First-principles data

DFT-r2SCAN gives Cu2PtSe4 in #74 a total DOS at the Fermi energy calculated with SOC of 0.49 per eV per atom.